Simulation summary

Compound & Symmetry & Functional & Result \\
\hline
Lu3AlN & Pm-3m & OFR2 & cell volume V 96.17 Å³; number of atoms in the cell 5 \\
Sr$_3$Si$_6$O$_9$N$_4$ & P3 & DFT (r2SCAN) & unit cell volume (Z = 1) 288.0 Å³ \\